formula; space group; case; theory; mean linear thermal expansion coefficient from 300 to 1600 K by molecular dynamics with a universal interatomic potential [×10⁻⁶ K⁻¹]
Lu2Sc4WN8; Cm; temperature: 1600; PET-MAD, by classical dynamics; 11.7